Calculated properties

orthorhombic Sn2Ca5As6 (1 0 0) surface in Pbam, No. 55 | r2SCAN+rVV10 | surface formation energy 0.65 J/m²
Pd2AgSn in Fm-3m, (110) surface, 6.8 Å film | r2SCAN+SOC | surface formation energy 1.05 J/m²
trigonal Pd2MgBaO6 (0001) surface in P-31m, No. 162 | DFT-r2SCAN | surface formation energy 0.71 J/m²
tetragonal ZnZr2 (1 1 0) surface in I4/mmm, No. 139 | DFT-r2SCAN | surface formation energy 1.72 J/m²
tetragonal RhSmSi3 (1 0 0) surface in I4mm, No. 107, terminated by RhSmSi3 over RhSmSi3 | DFT-r2SCAN | surface formation energy 1.23 J/m²
tetragonal TaYGe (0 0 1) surface in P4/nmm, No. 129 | DFT (LDA) | surface formation energy 1.03 J/m²
anti-ThCr2Si2-type BiGd2O2 (1 0 0) surface, film thickness 7.7 Å | DFT-HSE06 (remark: doubtful: it includes the strain energy of another functional's geometry) | surface formation energy 0.97 J/m²
hexagonal Pd2TbCaP2 (11-28) surface in P63/mmc, No. 194 | DFT-r2SCAN | surface formation energy 1.16 J/m²
tetragonal Ru4Nb3Ta (1 1 0) surface in P4/mmm, No. 123, film thickness 4.3 Å | DFT-HSE06 (remark: doubtful: it includes the strain energy of another functional's geometry) | surface formation energy 2.52 J/m²
pyrite-type MgSe2 in Pa-3, (100) surface | DFT-r2SCAN | surface formation energy 0.39 J/m²
orthorhombic Ge4Se3S (0 1 0) surface in Pmn21, No. 31, terminated by Ge2SeS over Ge2Se2 | DFT-r2SCAN | surface formation energy 0.22 J/m²
Sc3ZrO in R3m, (10-11) surface | DFT-r2SCAN | surface formation energy 1.57 J/m²
orthorhombic AlZr3O (0 0 1) surface in Cmcm, No. 63 | DFT-r2SCAN | surface formation energy 1.91 J/m²
rhombohedral CsTe2O6 (10-11) surface in R-3m, No. 166 | DFT-r2SCAN | surface formation energy 0.60 J/m²
Rh3Si7 in Im-3m, (111) surface | DFT-r2SCAN | surface formation energy 1.25 J/m²
WGeAs in C2/m, (001) surface | DFT-PBEsol | surface formation energy 1.64 J/m²